Calculated properties

Na at the Ca position in gamma-tricalcium phosphate (site 6c at 0 0 0.2, in the growth that favours it most) was studied in r²SCAN with HSE06 band edges (remark: further charges may be stable), where its midgap formation energy equals -1.19 eV.

N at the O position in tetragonal strontium stannate (space group I4/mcm) (site 4a at 0 0 0.25, in the growth that favours it most) was studied in r²SCAN with HSE06 band edges, where its midgap formation energy equals 3.00 eV.

Pt on the Na site in Na2PtSe2 (space group Cmc21) (site 4a at 0 0.06 0, in the growth that favours it most) was studied in r²SCAN with HSE06 band edges, where its midgap formation energy equals 1.30 eV.

Within r²SCAN with HSE06 band edges, a vacancy on the Se sublattice in defect chalcopyrite zinc aluminum selenide (in the growth that favours it most) is found to have a midgap formation energy of 1.80 eV.

Within r²SCAN with HSE06 band edges, Er at the Bi position in bismuth oxide (space group P-421c) (in the growth that favours it most) (remark: further charges may be stable) is found to have a midgap formation energy of 0.84 eV.

Within r²SCAN with HSE06 band edges, an interstitial H atom in Ag3P11 (space group Cm) (in the growth that favours it most) is found to have a midgap formation energy of 1.41 eV.

Li at the Mg position in ordered Mg0.2Cd0.8Te (space group I-4m2) (in the growth that favours it most) was studied in r²SCAN+rVV10 with HSE06 band edges, where its midgap formation energy equals 0.22 eV.

Within r²SCAN with HSE06 band edges, N at the Se position in LiTbSe2 (space group R-3m) (in the growth that favours it most) (remark: further charges may be stable) is found to have a midgap formation energy of 1.28 eV.

Zr on Mg's site in MgO (space group Fm-3m) (in the growth that favours it most) was studied in r²SCAN with HSE06 band edges, where its midgap formation energy equals -0.35 eV.

Within r²SCAN with HSE06 band edges, N at the O position in Ruddlesden-Popper SrLa2Al2O7 (site 4e at 0 0 0.3, in the growth that favours it most) (remark: further charges may be stable) is found to have a midgap formation energy of 1.51 eV.

Within r²SCAN with HSE06 band edges, a vacancy on the La sublattice in La2GaN3 (space group C2/c) (site 8f at 0.24 0.21 0.85, in equilibrium with the phases into which the crystal would decompose) is found to have a midgap formation energy of 3.79 eV.

A vacancy on the Sr sublattice in Sr2CuGaO3S (space group P4/nmm) (site 2c at 0.25 0.25 0.41, in the growth that favours it most) was studied in r²SCAN with HSE06 band edges (remark: further charges may be stable), where its midgap formation energy equals 1.46 eV.

Within r²SCAN with HSE06 band edges, Si on the S site in HP2-silicon disulfide (space group P21/c) (site 4e at 0.41 0.14 0.58, in the growth that favours it most) is found to have a midgap formation energy of 2.32 eV.

Within r²SCAN with HSE06 band edges, Zr on the K site in K2Zr(BO3)2 (space group R-3m) (in the growth that favours it most) is found to have a midgap formation energy of 2.67 eV.

Within r²SCAN with HSE06 band edges, Sr vacancy in Sr2MgTeO6 (space group C2/m) (in the growth that favours it most) is found to have a midgap formation energy of 1.31 eV.

Within r²SCAN with HSE06 band edges, La on the Sr site in SrLaGa3O7 (space group Cmm2) (in the growth that favours it most) is found to have a midgap formation energy of -1.22 eV.